Simulation summary

[DFT (PBEsol)] PbCdMnFe (P4mm, No. 99): cell volume V (Z = 1) = 69.56 Å³
[r2SCAN meta-GGA] Sr3PtGa3 (C2/m): cell volume V (28 atoms) = 766.6 Å³
[r2SCAN meta-GGA] BeLi2GeSe4 (I-4, No. 82): cell volume V (16 atoms) = 346.4 Å³, volume per atom = 21.65 Å³
[r2SCAN meta-GGA] Mn4Y3LaSi4 (P4mm, No. 99): cell volume V = 240.7 Å³, number of formula units Z = 1
[r2SCAN meta-GGA] MoMg3N4 (Pmn2_1, No. 31): cell volume V = 204.5 Å³, number of atoms in the cell = 16
[PBE+U] CoSr2SbO6 (C2/m, No. 12): cell volume V (Z = 2) = 255.8 Å³
[PET-OMAD-S (machine-learned potential)] Al2O3 (C2/c): cell volume V = 234.4 Å³, number of formula units Z = 4
[r2SCAN meta-GGA] HgInPSe (R3m): cell volume V (hexagonal axes, 12 atoms) = 328.3 Å³
[r2SCAN meta-GGA] PbSn3Nb2 (Fdd2, No. 43): cell volume V (Z = 8) = 1102 Å³
[r2SCAN meta-GGA] ZnNaSH (R-3m, No. 166): cell volume V (hexagonal axes, 24 atoms) = 396.2 Å³
[r2SCANh] Be7H4Te5 (P1, No. 1): cell volume V = 274.2 Å³, number of atoms in the cell = 16
[MACE-MPA-0 (machine-learned potential)] Bi4Y5La3As2Te2 (Cm, No. 8): cell volume V (Z = 2) = 997.1 Å³